Formula & Symmetry & System & Method & Remark & Result \\
\hline
CuPd(110) on top of α-cristobalite-structured SiO$_{2}$(001) & - & - & r²SCAN+rVV10 with HSE06 band edges & - & Schottky barrier Φ$_{n}$ 3.64 eV \\
Tl4Nb2S11 & P-1 & (110) surface, ending in TlS3 over Tl, from the bulk band edges & DFT-HSE06 & - & surface EA 3.44 eV \\
tetragonal HfPdCuSi$_{2}$ & I-4m2, No. 119 & - & DFT-r2SCAN & - & unscreened Drude plasma energy 4.55 eV; lowest plasmon energy ħω_pl 18.16 eV; solar absorptance at zero transmittance 45 %; light transmittance τ$_{v}$ of a 10 nm layer 22 %; width of the hyperbolic region 0.00 eV; average imaginary part of the interband relative permittivity (800–2500 nm) 31 \\
trigonal TlCrTe$_{2}$ & P-3m1, No. 164 & - & DFT-HSE06 & - & calculated band gap 0.00 eV \\
orthorhombic NbMo$_{2}$ & Cmmm, No. 65 & - & PET-OMAD-S (machine-learned potential) & - & incompressibility 221 GPa \\
monoclinic Hf$_{5}$MoC$_{4}$N$_{2}$ & C2/m, No. 12 & - & DFT-r2SCAN & - & ρ 12.50 g cm⁻³; average distance from each atom to its closest neighbor 2.244 angstrom; a 16.62 angstrom; unit-cell parameter b 3.226 angstrom; length of lattice vector c 5.593 angstrom; conventional unit-cell parameter β 109.5 deg \\
rhombohedral K$_{2}$ZnGeF$_{6}$ & R-3, No. 148 & - & DFT-r2SCAN & - & magnitude of C$_{Q}$(Zn) 0.759 MHz; Zn NQR frequency ν$_{NQR}$ (highest line) 0.228 MHz; zz component of the Ge electric-field-gradient tensor in its principal axis system 0.33 ×10²¹ V/m²; EFG asymmetry parameter η at the Ge site 0.00; magnitude of C$_{Q}$(Ge) 1.58 MHz; Ge NQR frequency ν$_{NQR}$ (highest line) 0.264 MHz \\
rhombohedral LiPaCS & R-3m, No. 166 & - & DFT-r2SCAN & - & average atomic basin volume of lithium from Bader analysis 3.4 Å³; average atomic basin volume of protactinium from Bader analysis 18.5 Å³; average atomic basin volume of carbon from Bader analysis 14.7 Å³; average atomic basin volume of sulfur from Bader analysis 30.8 Å³ \\
orthorhombic BaGa$_{4}$O$_{7}$ & Pmn2$_{1}$, No. 31 & hole-type charge carriers & r²SCAN + SOC & - & S (600 K, doping 1e+18 cm⁻³) 765 μV K⁻¹; S (600 K, doping 1e+19 cm⁻³) 567 μV K⁻¹; S (600 K, doping 1e+20 cm⁻³) 369 μV K⁻¹; S (600 K, doping 1e+21 cm⁻³) 173 μV K⁻¹ \\
rhombohedral Na$_{3}$AuS$_{2}$ & R-3c, No. 167 & - & DFT-r2SCAN & - & constant-volume specific heat capacity at 298 K 0.426 J/(g K) \\
monoclinic Ca$_{2}$RhZn & P2$_{1}$/m, No. 11 & - & DFT-r2SCAN & - & unscreened Drude plasma energy 3.61 eV; lowest of the three principal unscreened plasma energies 2.65 eV; lowest plasmon energy ħω_pl 8.07 eV; plasmonic FOM (−Re ε/Im ε) at 633 nm 0.34; solar absorptance at zero transmittance 43 %; light transmittance τ$_{v}$ of a 10 nm layer 34 % \\
hexagonal Co$_{4}$Ni$_{3}$ & P6$_{3}$/m, No. 176 & - & DFT-PBEsol & - & ρ 9.41 g cm⁻³; formation energy with respect to competing phases 16 meV atom⁻¹; electronic DOS g(E$_{F}$) 1.02 per eV per atom \\
β-silicon nitride & P6$_{3}$/m, No. 176 & defect pair of carbon substituting for nitrogen and the oxygen interstitial (C$_{\mathrm{N}}$–O$_{\mathrm{i}}$) & DFT-r2SCAN & the host may rearrange around C_N–O_i(-3) & metastable charge-state transition level (2-/3-) referenced to the VBM 2.81 eV \\
2D heterostructure HfSSe/SnS & - & - & HSE06 with r²SCAN's spin-orbit shift & - & calculated E$_{g}$(SnS) 2.126 eV; calculated E$_{g}$(HfSSe) 1.411 eV \\
monoclinic AsSe$_{2}$ & C2/m, No. 12 & - & HSE06 + SOC & - & Seebeck coefficient S of the undoped material at 600 K -183 μV K⁻¹; Seebeck coefficient S of the undoped material at 900 K -82 μV K⁻¹ \\
rhombohedral Hf$_{3}$Al$_{2}$B$_{4}$ & R32, No. 155 & +1.6% [1-100] uniaxial strain & DFT-r2SCAN & - & DOS near E$_{F}$ (about ±0.2 eV) 0.124 states/eV per atom; strain energy 2.904 meV atom⁻¹; σ (uniaxial, tension positive) 4.613 GPa \\
monoclinic Li$_{4}$SeO$_{5}$ & C2/c, No. 15 & copper interstitial (Cu$_{\mathrm{i}}$) & r²SCAN with HSE06 band edges & further charges may be stable & charge-state transition level (+/-) referenced to the VBM 3.46 eV; charge-state transition level (+/-) under the CBM 1.35 eV \\
orthorhombic Rb$_{2}$AgVSe$_{4}$ & Fddd, No. 70 & - & r²SCAN+rVV10 & - & m$_{e}$* along a 3.2 m₀; conduction-band effective mass along b 4.3 m₀; m$_{e}$* along c 9.3 m₀ \\
rhombohedral Sr$_{2}$IrSi & R3m, No. 160 & - & r²SCAN+rVV10 & - & ε$_{2}$^inter(3 eV) 6.2; ε$_{2}$^inter(5 eV) 2.9 \\
MgPd4Ga2Al & R-3m & - & DFT-r2SCAN & - & mean atomic volume 14.7 Å³/atom \\
orthorhombic CsRb$_{3}$F$_{8}$ & Immm, No. 71 & - & DFT-HSE06 & doubtful: the average over energy may be far from the value at the Fermi level itself, and can even change the other way & DOS near E$_{F}$ (about ±0.4 eV) 0.730 states/eV per atom \\
trigonal InTiTe$_{2}$ & P-3m1, No. 164 & - & r²SCAN+rVV10 & - & spectral reflectance R(λ) at 450 nm 42 %; spectral reflectance R(λ) at 550 nm 36 %; spectral reflectance R(λ) at 633 nm 40 %; spectral reflectance R(λ) at 650 nm 40 % \\
orthorhombic LaRh$_{2}$Al$_{3}$ & Cmcm, No. 63 & - & DFT-r2SCAN & - & zz component of the La electric-field-gradient tensor in its principal axis system -13.3 ×10²¹ V/m²; EFG asymmetry parameter η at the La site 0.64; magnitude of C$_{Q}$(La) 66.0 MHz; La NQR frequency ν$_{NQR}$ (highest line) 13.5 MHz; zz component of the Rh electric-field-gradient tensor in its principal axis system -9.79 ×10²¹ V/m²; EFG asymmetry parameter η at the Rh site 0.31 \\
trigonal Zr$_{2}$PtS$_{6}$ & P-3m1, No. 164 & vanadium substituting for platinum, 1 out of 4 & PBE0 & - & cell spin magnetic moment 1 μ_B; maximum local spin moment 1.455 μ_B \\